Pd20Y3P6 (Fm-3m, No. 225)
functional: r2SCAN
superconducting gap: 0.15 meV
gap spread: 23 %
London penetration depth: 85 nm
coherence length: 300 nm
Sommerfeld coefficient with phonon enhancement: 48 mJ/(K² mol of formula units)
states of both spins at Fermi level: 0.46 per eV per atom